Task: estimate the PBEsol+DMFT result for LaWFe (space group Imma).
Answer: γel 11.010 mJ/(mol K²)

Task: estimate the PBEsol+DMFT result for MgCo (space group No. 123).
Answer: γel 33.60 mJ/(mol K²)